Formula, Space group, System, Method, Remark, Result, lab value
BaAg2SiSe3S, P1, -, r2SCAN+rVV10, -, convex hull distance ΔE_hull 8 meV atom⁻¹; atomization energy per atom 4.03 eV per atom; crystal density 5.40 g/cc, -
CaPd4As2, "P42/mnm, No. 136", -, r2SCAN meta-GGA, -, Ca-site Vzz -1.42 ×10²¹ V/m²; EFG asymmetry (Ca) 0.45; Ca quadrupolar coupling constant CQ (absolute value) 1.41 MHz; frequency of the uppermost Ca NQR line 0.295 MHz; As-site Vzz -5.00 ×10²¹ V/m²; EFG asymmetry (As) 0.97, -
Cs3Ag2YF9, "P-3m1, No. 164", -, r2SCAN meta-GGA, -, E_form -2.83 eV per atom, -
Bi4Te3Se3, R3m, -, perturbation theory (r2SCAN), -, AMSET input high-frequency relative permittivity 18.5, -
YbIr2Si2, "I4/mmm, No. 139", -, r2SCAN meta-GGA, -, bare conduction-electron plasma energy Ep 3.98 eV; minimum unscreened plasma energy over polarizations 3.58 eV; lowest bulk plasmon energy 17.99 eV; solar absorptance at zero transmittance 46 %; visible transmittance T_vis at a film thickness of 10 nm 32 %; spectral extent of optical hyperbolicity 0.00 eV, -
O as an interstitial at the interface of NiSi(100) on Si(111), -, 1.3×10¹⁴ per cm², r2SCAN meta-GGA, another sort of site lies lower; an idealized interface; this method failed its lab check, Schottky barrier height for electrons 0.30 eV; p-type Schottky barrier height 0.47 eV, -
(10-1)-oriented LiMgAg3 surface, "P21/m, No. 11", -, r2SCAN meta-GGA, -, work function 3.44 eV, -
Rb2BeBr4, "P21/m, No. 11", -, r2SCAN+rVV10, -, convex hull distance ΔE_hull 0.0 meV atom⁻¹; atomization energy per atom 3.33 eV per atom; crystal density 3.73 g/cc, -
Ti3WCu2, "P4/mmm, No. 123", -, GGA-PBEsol, -, resistivity–mean free path product in the basal plane 7.518 10⁻¹⁶ Ω m²; ρλ along the c-axis 13.05 10⁻¹⁶ Ω m²; polycrystalline Poisson's ratio ν (Hill average) 0.353; longitudinal sound velocity vl (polycrystalline) 5.090 km/s; transverse elastic wave velocity in the polycrystal 2.428 km/s; Debye temperature from elastic constants 332.9 K, -
LiBa3TcO6, "C2/c, No. 15", -, r2SCAN meta-GGA, -, NV (300 K) 8.2e+19 cm⁻³; VB1–VB2 splitting in the spin channel of the VBM 0.10 eV; energy separation between the spin-up and spin-down valence-band maxima 1.62 eV, -
(130)-oriented Co5Si surface, "Pmmn, No. 59", "Co5Si-terminated, with Co5Si beneath", r2SCAN meta-GGA, -, tensile surface stress τ averaged over in-plane directions 3.5 N/m, -
SrLuCuS3, "Cmcm, No. 63", "Mn dopant on a Cu site, Δμ at the growth limit of lowest defect ΔHf", r2SCAN with HSE06 band edges, further charges may be stable, formation energy in the -1 charge state with the Fermi level at the valence band maximum 3.97 eV, -
Zn4MnSe5, "Cm, No. 8", -, r2SCAN meta-GGA, -, convex hull distance ΔE_hull 7 meV atom⁻¹; atomization energy per atom 3.04 eV per atom; crystal density 5.09 g/cc, "Zn0.8Mn0.2Se (alloy, wurtzite, P63mc): density 5.0685 g/cm³ (X-ray density, X-ray diffraction)"
MnCuSb, F-43m, "(311) surface, ending in Cu over Sb", r2SCAN meta-GGA, -, work function 4.56 eV, -
U2AsON, "P3m1, No. 156", -, r2SCAN meta-GGA, -, E_form -2.13 eV per atom, -
(110)-oriented calcium fluoride surface, "Fm-3m, No. 225", "CaF2-terminated, with CaF2 beneath", r2SCAN meta-GGA, -, change in distance of the outermost Ca atoms from the slab midplane on relaxation -0.16 Å; change in distance of the outermost F atoms from the slab midplane on relaxation 0.01 Å, -
PrMo2Si2C, "P4/mmm, No. 123", at: M, "r2SCAN, harmonic", -, "lowest zone-center optical phonon frequency from r2SCAN (imaginary modes shown as negative) 119 cm-1; highest Γ-point phonon frequency without LO-TO splitting (r2SCAN) 508 cm-1; lowest phonon frequency at cell-doubling wave vectors from r2SCAN (negative values denote imaginary modes) 94 cm-1; largest imaginary phonon frequency (r2SCAN, given as negative, 0 if none) 0 cm-1; maximum phonon wavenumber at the r2SCAN level 715 cm-1; average phonon frequency ⟨ω⟩ calculated with r2SCAN 266 cm-1", -
NiCoCr4S8, F-43m, "(110) surface, ending in 2 S over 2 Cr", r2SCAN meta-GGA, -, work function 5.74 eV, -
(001)-oriented potassium metaarsenate surface, "P212121, No. 19", "O-terminated, with K beneath, from the bulk band edges", r2SCAN meta-GGA, -, surface electron affinity (EA) 2.84 eV, -
MgCdGe2As4, "I-4, No. 82", -, r2SCAN + SOC, "The undoped crystal's own electrons and holes change the coefficient by 10 μV/K or more up to 10¹⁸ per cm³ at 900 K, and the second set's often at heavier doping and lower temperature too. Those values hang on the gap, and on giving electrons and holes the same relaxation time. r2SCAN usually makes a gap too narrow. HSE06 gives these bands a gap of 1.10 eV", intrinsic electrical conductivity divided by the relaxation time at 600 K 0.0020 ×10¹⁸ per Ω m s; intrinsic electrical conductivity divided by the relaxation time at 900 K 0.043 ×10¹⁸ per Ω m s, -
CoIrSb2, "P-3m1, No. 164", -, r2SCAN meta-GGA, -, Sb quadrupolar coupling constant CQ (absolute value) 97.2 MHz; frequency of the uppermost Sb NQR line 29.1 MHz, -
CsAlSnF6, "Cm, No. 8", -, r2SCAN meta-GGA, -, effective mass of electrons along the crystallographic c axis 0.77 m_0; electron m* (∥ b) 1.1 m_0; me* along a 1.2 m_0, -
hexagonal LaGa2(10-11)/MAX-phase Zr2InN(0001) stack, -, -, r2SCAN+rVV10, -, ideal work of separation (W_sep) 2.91 J/m2; minimum distance across the interface d_min 2.80 Å; Φ(LaGa2) − Φ(Zr2InN) -0.85 eV, -
ordered Zr0.75Ti0.25Mn2, "P1, No. 1", -, r2SCAN meta-GGA, -, elastic stiffness constant C44 66.5 GPa; elastic stiffness constant C55 71.9 GPa; elastic stiffness constant C66 76.4 GPa; elastic stiffness constant C14 -2.8 GPa; elastic stiffness constant C15 1.0 GPa; elastic stiffness constant C16 0.5 GPa, -
Ca3MnN3, "Cmcm, No. 63", -, HSE06 hybrid DFT, -, theoretical min. direct gap 1.76 eV, -
FrCuNiF6, Imma, -, r2SCAN+U, -, DOS at the Fermi level 0.081 per eV per atom, -
Cu2CdSnTe4, "I-42m, No. 121", In dopant on a Cd site, HSE06 hybrid DFT, -, charge-state transition level (0/+1) referenced to the VBM 0.69 eV; charge-state transition level (0/+1) under the CBM 0.02 eV, -
α-Ga(001) on a scheelite-type CaZnF4(001) substrate, -, -, r2SCAN+rVV10 with HSE06 band edges, this method failed a lab check: a barrier's change between two metals on one substrate, electron barrier height 1.30 eV; hole barrier height 6.52 eV, -
LiLa2NbO6, P21/c, -, r2SCAN meta-GGA, -, O 2p PDOS per atom integrated over occupied states 4.8; centroid of the occupied O 2p PDOS (E_VBM = 0) -1.60 eV, -
CdAlSbS, "R3m, No. 160", -, r2SCAN+rVV10, without LO-TO splitting, highest Γ-point phonon frequency 413 cm-1, -
Sr2Pd3InGe4, "P-4m2, No. 115", -, r2SCAN meta-GGA, -, product of resistivity and electron mean free path along the least favourable axis 25.1 ×10⁻¹⁶ Ω m², -
Y8AgGe5, "I-4, No. 82", -, r2SCAN meta-GGA, -, elastic stiffness constant C11 131 GPa; elastic stiffness constant C12 41.6 GPa; elastic stiffness constant C13 34.2 GPa; elastic stiffness constant C33 143 GPa; elastic stiffness constant C44 30.9 GPa; elastic stiffness constant C66 16.9 GPa, -